Calculated properties

At the GAM level, CsLiI2 (P4/nmm) (-3% uniaxial strain along [001]) shows a softest optical mode frequency at q = 0 (negative if unstable) of 12.53 cm⁻¹, an average high-frequency dielectric constant of 3.071, a long-wavelength refractive index n_∞ averaged over polarisation directions of 1.752 and a refractive index difference n_e − n_o of -0.026.
According to r2SCAN, La3Ni7Cu2 (R-3m) has a hyperbolic bandwidth of 0.00 eV and an average interband ε₂ between 800 and 2500 nm of 44.
According to HSE06, the complex formed by In replacing Hf and an interstitial Cu atom in m-hafnium dioxide has a metastable (0/-1) acceptor level above the valence band of 5.25 eV and a metastable (0/-1) acceptor level below the conduction band of 0.43 eV.
At the r2SCAN level, magnesium metasilicate (R32) shows a K_0 of 226 GPa. Experiment gives MgSiO3 (Ca-poor pyroxene) a bulk modulus of 108 GPa (adiabatic).
At the r2SCAN level, GaCa3O (Pm-3m) ((001)-plane biaxial strain: -1.6%) shows a softest optical mode frequency at q = 0 (negative if unstable) of 113.0 cm⁻¹.
According to PBEsol, MgAuCsTe2 (Cmme) ((010)-plane biaxial strain: +3%) has a V/N of 35.6 A^3/atom.
At the r2SCAN level, Ru3MnV4 (P4/mmm) shows a DOS at E_F of 0.88 per eV per atom.
According to r2SCAN+rVV10, Hg5Te4Se (R3m) has a B/G ratio of 3.49, a compressional wave velocity of 2.80 km s⁻¹, a transverse sound velocity of 1.27 km s⁻¹, a mean sound velocity v_m of 1.44 km s⁻¹, a Debye characteristic temperature of 133 K and a minimum lattice thermal conductivity of 0.29 W m-1 K-1.
According to HSE06, O replacing F in PdZnF6 (R-3) has a (+1/0) donor level above the valence band of 0.57 eV and a (+1/0) donor level below the conduction band of 3.30 eV.
At the r2SCAN+rVV10 level, C18H24F12N8NiP2 (P-1) shows an electron effective mass for density of states calculations of 3.4 m₀, a 300 K effective density of conduction-band states N_C of 1.6e+20 cm^-3, an energy separation between the two lowest conduction bands of 1.05 eV, a m_dh* of 19 m₀, a hole effective density of states (Nv) at 300 K of 2.1e+21 cm^-3 and an energy separation ΔE to the next valence band of 0.16 eV.
At the r2SCAN+rVV10 with HSE06 band edges level, N replacing S in beta-potassium bismuth sulfide (remark: further charges may be stable) shows a (+3/-1) transition level above the valence band of 0.74 eV and a (+3/-1) transition level below the conduction band of 1.40 eV.
At the r2SCAN+U level, a statistically disordered mixed crystal of V0.35Ti0.65O2 (Pnma) shows an average magnitude of the local V spin moment (atomic spheres) of 0.78 Bohr magnetons.
At the r2SCAN+U and HSE06 level, V4CrCuO12 (C2) (remark: signs depend on the cell's orientation) shows a piezoelectric stress coefficient e34 of 0.19 C/m² and a piezoelectric stress coefficient e36 of -0.02 C/m².
According to r2SCAN, V3W2Mo (Cmmm) has an average Bader volume of V of 11.2 Å3, an average Bader volume of W of 18.3 Å3 and an average Bader volume of Mo of 17.0 Å3.
According to r2SCAN, InPd6Ta (P4/mmm) has a n(In 5p) per atom summed over filled states of 1.9 and an occupied In 5p band center relative to the Fermi level of -4.04 eV.
According to r2SCAN shifted to the HSE06 gap + spin-orbit coupling, Bi2GeS4 (R-3m) has an ordinary refractive index at 589 nm of 4.68 and a refractive index along the c axis at 589 nm of 4.54.
According to r2SCAN+rVV10 shifted to the HSE06 gap, GdAtBr2 (C2/m) has a RI (long-wavelength limit) of 1.94, a high-frequency dielectric constant of 3.77, a RI at 589 nm of 2.00, a birefringence Δn at long wavelengths of 0.088, a double refraction for 589 nm light of 0.105 and an Abbe number of 24.
According to r2SCAN+U+rVV10, Li2TlCrBr6 (R3) has a site-resolved magnetic moment (Cr) of 2.92 Bohr magnetons.
According to EAM (force field), AuPd2 (I4/mmm) has a softest optical mode frequency at q = 0 (negative if unstable) of 91.59 cm⁻¹.
According to r2SCAN, Sr2Ni4Ga3Si (P-4m2) has a V_zz at the Sr nucleus of 0.04 ×10²¹ V/m², a Sr quadrupolar asymmetry parameter η_Q of 0.00, a magnitude of C_Q(Sr) of 0.314 MHz, a max. NQR freq. (Sr) of 0.052 MHz, a V_zz at the Si nucleus of -2.39 ×10²¹ V/m² and a Si quadrupolar asymmetry parameter η_Q of 0.00.
According to r2SCAN, CrNi2Pt (P4/mmm) has a calculated bandgap of 0.00 eV.
At the r2SCAN+rVV10 with HSE06 band edges level, an orthorhombic GeS (100)/orthorhombic Mg2SiO4 (100) stack shows a valence band discontinuity ΔE_v (positive if higher in GeS) of 1.80 eV and a conduction band discontinuity ΔE_c (positive if higher in GeS) of -3.30 eV.
At the r2SCAN level, SrPd(SeO3)2 (C2/c) (at 600 K) shows a lattice thermal conductivity along the a axis within a single 100 nm grain of 0.82 W m-1 K-1, a lattice thermal conductivity along the b axis within a single 100 nm grain of 1.7 W m-1 K-1 and a lattice thermal conductivity κ_L of an individual 100 nm crystallite along the c axis of 1.2 W m-1 K-1.
At the DD-RSH-CAM level, Mg replacing In in AlInAs2 (R3m) shows a (0/-1) acceptor level above the valence band of 0.04 eV and a (0/-1) acceptor level below the conduction band of 1.49 eV.